Task: estimate the DFT-PBEsol result for SrHfO$_3$ (R$\bar{3}$c).
Answer: V/N 13.5 Å³ per atom

Task: estimate the PET-OMAD-S (machine-learned potential) result for GaAlSb2 (R3m).
Answer: V/N 28.8 Å³ per atom

Q: What does DFT-r2SCAN give for half-Heusler TaCoSn (F-43m)?
A: The V/N is 17.3 Å³ per atom.

Q: What does DFT-r2SCAN give for CaPbS$_2$ (C2/m)?
A: The V/N is 25.1 Å³ per atom.